Within PET-OMat-S (machine-learned potential), tetragonal Fe₄Co₂SiGe (space group P-4m2, tetragonal) (1/1 superlattice) is found to have an isotropic shear modulus μ (Hill approximation) of 91.97 GPa, an E_VRH of 241.6 GPa, a VRH Poisson's ratio of 0.313, a longitudinal sound velocity vl (polycrystalline) of 6.476 km/s, an isotropic aggregate VS of 3.376 km/s and a ΘD (elastic) of 500.1 K.
Within r2SCAN, a monoclinic NbNi₄P₁₆(100) slab (space group C2/c, monoclinic) (terminated by P over P and 2 Ni and, on the other side, terminated by 2 P over P) is found to have an average surface energy of 0.93 J/m^2 and a mean surface stress (fxx + fyy)/2 (tension positive) of 2.0 N/m.
monoclinic RbCoRhCl₆ (space group C2, monoclinic) was studied in r2SCAN+U+rVV10, where its E above hull equals 37 meV per atom and its crystal density equals 3.15 g/cm^3.
Sc2Rh4Cu2B (space group I4/mmm) was studied in r2SCAN+SOC, where its formation energy from the elements equals -0.74 eV atom⁻¹.
hexagonal CuCdSi₃As₅ (space group P6₃/mmc, hexagonal) was studied in r2SCAN+rVV10, where its crystal density equals 5.11 g/cm^3, its formation energy with respect to competing phases equals 269 meV per atom, its cohesive energy Ec equals 3.39 eV atom⁻¹ and its N(EF) equals 0.09 per eV per atom.
Ge substituting for Ga in AgCd2GaS2Se2 (space group Pm) (1 in 4) was studied in LDA, where its calculated widest band gap in the vicinity of the Fermi level equals 0.542 eV and its calculated energy gap between occupied and unoccupied states equals 0.000 eV.
Within r2SCAN with HSE06 band edges, a N self-interstitial (Nᵢ) in monoclinic La(CN₂)Cl (space group P2₁/m, monoclinic) (remark: further charges may be stable) is found to have a zero-phonon line energy E_ZPL for capture of an electron by the defect with charge 0 of 2.70 eV.
Within r2SCAN+rVV10, monoclinic TlCa₂BiCl₈ (space group P2/m, monoclinic) is found to have an average electron effective mass of 1.10 m₀.
Within RPA@r2SCAN, zinc-blende HgSe (space group F-43m) is found to have an energy per atom referenced to the P63/mmc structure of -112.4 meV per atom.
Within r2SCAN+rVV10, orthorhombic SrSb₂S₄ (space group Cmcm, orthorhombic) is found to have an electric field gradient (EFG) Vzz at strontium nuclei of 5.12 ×10²¹ V/m², a (Vxx − Vyy)/Vzz at the Sr site of 0.21, a magnitude of the Sr quadrupole coupling constant of 37.8 MHz, a highest NQR transition frequency for Sr of 6.27 MHz, an electric field gradient (EFG) Vzz at antimony nuclei of -4.17 ×10²¹ V/m² and a (Vxx − Vyy)/Vzz at the Sb site of 0.17.
Zr3TiSe2Te6 (space group P2/m) was studied in r2SCAN+D3(BJ), where its length of lattice vector a equals 9.415 angstrom, its cell parameter along the b axis equals 3.883 angstrom, its c-axis lattice parameter equals 9.467 angstrom, its crystal density equals 5.974 g/cm^3, its average nearest-neighbor distance equals 2.760 angstrom and its conventional unit cell angle β equals 90.96 °.
TaV2Pd8 (space group C2/m) was studied in r2SCAN, where its largest magnetic moment from the spin density integrated over an atomic sphere equals 1.77 μ_B.
tetragonal Y₂ZrIr₄Ga₃ (space group P-4m2, tetragonal) was studied in r2SCAN, where its imaginary part of the dielectric constant due to interband transitions at 0.5 eV equals 59, its imaginary part of the dielectric constant due to interband transitions at 0.75 eV equals 33, its imaginary part of the dielectric constant due to interband transitions at 1 eV equals 26, its imaginary part of the dielectric constant due to interband transitions at 1.25 eV equals 23, its imaginary part of the dielectric constant due to interband transitions at 1.5 eV equals 24 and its imaginary part of the dielectric constant due to interband transitions at 2 eV equals 16.
Within r2SCAN, monoclinic RbZn(SO₄)Cl (space group P2₁/c, monoclinic) is found to have a pressure derivative of the band gap of 83.5 meV/GPa, a calculated band-gap deformation potential dE_g/d ln V of -1.53 eV, a calculated V(∂Eg^dir/∂V) of -1.93 eV and a bulk modulus (K) of 18.4 GPa.
Within r2SCAN, K4HfTi3Te8 (space group R-3m) is found to have a crystal density of 4.99 g/cm^3, a formation energy with respect to competing phases of 12 meV per atom, a cohesive energy Ec of 3.69 eV atom⁻¹ and a N(EF) of 0.30 per eV per atom.
trigonal InB₂AsSb₂ (space group P3m1, trigonal) was studied in r2SCAN, where its crystal density equals 5.830 g/cm^3, its average nearest-neighbor distance equals 2.273 angstrom, its length of lattice vector a equals 3.448 angstrom, its c-axis lattice parameter equals 12.59 angstrom and its average of the 4 shortest interatomic distances from the B site equals 2.175 angstrom.
Within PBEsol, tetragonal CaAuGaAl₂ (space group I4mm, tetragonal) (remark: without LO-TO splitting) is found to have a highest optical phonon frequency at Γ of 291 cm⁻¹.
F-43m GaAs(100) on I-42d ZnGeAs2(100), fit 2 was studied in r2SCAN+rVV10, where its work of separation W_sep equals 2.08 J/m^2, its closest atomic contact across the interface equals 2.41 angstrom and its interface dipole Δ equals 0.169 eV.
Within r2SCAN, monoclinic PuOF₂ (space group C2/c, monoclinic) is found to have a site-projected magnetic moment of Pu of 3.57 μ_B and a site-projected magnetic moment of O of -0.07 μ_B.
monoclinic Sr₃InO (space group C2/m, monoclinic) was studied in r2SCAN+rVV10, where its absorption cross section per particle volume (C_abs/V) for a small sphere immersed in water, 400 to 700 nm equals 44 μm²/μm³ and its absorption cross section per particle volume (C_abs/V) for a small sphere immersed in water, 700 to 1350 nm equals 13 μm²/μm³.
Within r2SCAN, hexagonal Hf₂TiN₃ (space group P6₃/mmc, hexagonal) is found to have a formation energy from the elements of -1.79 eV atom⁻¹.
La2C2O (space group C2/c) was studied in r2SCAN, where its mean atoms-in-molecules (AIM) charge on La equals 1.80 e, its mean atoms-in-molecules (AIM) charge on C equals -1.08 e and its mean atoms-in-molecules (AIM) charge on O equals -1.44 e.
Within LDA, rhombohedral Ti₄C₃O (space group R-3m, rhombohedral) is found to have a DOS within ~0.2 eV of EF of 0.378 states/eV per atom.
Within r2SCAN, tetragonal Pd₅AlSn (space group P4/mmm, tetragonal) is found to have a calculated band gap including spin-orbit coupling of 0.00 eV.